DFT results

Compound  Space group  Functional  ΔE_mix vs. I4mm LaGaAl3 and I4mm GdGaAl3 [meV per atom]  Poisson's ratio (Voigt–Reuss–Hill average)  Speed of sound (longitudinal, polycrystalline) [km/s]  Shear sound speed (polycrystalline) [km/s]  Θ_D (elastic) [K]
LaGdGa2Al6  Amm2  GGA-PBEsol  3.144  0.338  4.770  2.362  292.1